Simulation summary

ThTl4Po4 in C2/m / r2SCAN+rVV10 / volume: 38.0 Å³ per atom